According to r2SCAN+rVV10, K3Y2PuSe6 in C2/m has an electron mass (along b) of 6.3 m_e and an electron mass (at 8° from a) of 29 m_e.
According to DFT-r2SCAN, cobalt hydrogencyanamide in Pnnm has an electron mass (along b) of 2.4 m_e, an electron mass (along c) of 2.8 m_e and an electron mass (along a) of 3.2 m_e.
According to r2SCAN+rVV10, SrAg2GeS4 in Pmn21 has an electron mass (along a) of 0.21 m_e, an electron mass (along c) of 0.23 m_e and an electron mass (along b) of 0.27 m_e.
At the DFT-r2SCAN level, Ag3(AsF6)Cl2 in C2/m shows an electron mass (at 24° from [101]) of 0.43 m_e, an electron mass (along b) of 0.51 m_e and an electron mass (at 28° from [10−1]) of 0.64 m_e.
According to DFT-r2SCAN, lithium zinc indium sulfide (LiZn2InS4) in I-42m has an electron mass (in the ab plane) of 0.26 m_e and an electron mass (along c) of 0.28 m_e.
At the r2SCAN+U level, magnesium manganese tin oxide (MgMnSnO4) in Imma shows an electron mass (along b) of 0.32 m_e, an electron mass (along c) of 0.34 m_e and an electron mass (along a) of 0.35 m_e.
According to r2SCAN+U, FeW3(PO4)6 in P1 has an electron mass (at 14° from [10−1]) of 3.0 m_e, an electron mass (at 15° from [101]) of 7.8 m_e and an electron mass (at 3° from the normal to the ac plane) of 14 m_e.
According to r2SCAN+rVV10, chromium uranium sulfide (CrUS4) in P2/m has an electron mass (along b) of 3.0 m_e, an electron mass (at 5° from the normal to the bc plane) of 9.5 m_e and an electron mass (at 5° from c) of 32 m_e.
At the DFT-r2SCAN level, radium platinum oxide (Ra2Pt3O8) in C2/m shows an electron mass (along b) of 2.5 m_e, an electron mass (at 2° from c) of 4.1 m_e and an electron mass (at 2° from the normal to the bc plane) of 6.7 m_e.
According to r2SCAN+rVV10, potassium gadolinium magnesium sulfide (KGdMgS3) in P21/m has an electron mass (along a) of 1.4 m_e, an electron mass (along b) of 2.0 m_e and an electron mass (normal to the ab plane) of 12 m_e.
At the r2SCAN+rVV10 level, gallium tin bromide (GaSnBr3) in R3c shows an electron mass (in the ab plane) of 1.0 m_e and an electron mass (along c) of 1.1 m_e.
According to r2SCAN+rVV10, CuAsTe2 in Pnma has an electron mass (along b) of 0.17 m_e, an electron mass (along c) of 0.44 m_e and an electron mass (along a) of 1.1 m_e.
According to r2SCAN+rVV10, C28H24HgN2O2S2 in P-1 has an electron mass (at 19° from the normal to the ab plane) of 14 m_e, an electron mass (at 21° from a) of 21 m_e and an electron mass (at 7° from b) of 42 m_e.
According to DFT-r2SCAN, Rb2EuP2O7 in C2/c has an electron mass (at 20° from the normal to the ab plane) of 0.46 m_e and an electron mass (across that direction) of 0.50 m_e.
At the DFT-r2SCAN level, strontium calcium fluoride (SrCa2F6) in I4/mmm shows an electron mass (in the ab plane) of 0.59 m_e and an electron mass (along c) of 0.66 m_e.
According to r2SCAN+rVV10, C17H16N4 in Pc has an electron mass (at 3° from c) of 3.6 m_e and an electron mass (at 3° from the normal to the bc plane) of 5.8 m_e.